Calculated properties

Formula & Symmetry & Theory & Result \\
\hline
MgCo$_{3}$SiB & P$\bar{6}$2m & r²SCAN & density 6.44 g/cc; cohesive energy E$_{c}$ 4.75 eV atom⁻¹ \\
ZnSbF7 & Imma & r²SCAN & density 3.73 g/cc; energy relative to competing phases -46 meV atom⁻¹; cohesive energy E$_{c}$ 3.64 eV atom⁻¹ \\
Lu$_{2}$MgTiO$_{6}$ & P2$_{1}$/c & r²SCAN & density 8.07 g/cc; energy relative to competing phases 55 meV atom⁻¹; cohesive energy E$_{c}$ 6.71 eV atom⁻¹ \\
CaBi$_{2}$Cl$_{2}$ & R$\bar{3}$m & rev-vdW-DF2 & density 5.25 g/cc; energy relative to competing phases 85 meV atom⁻¹ \\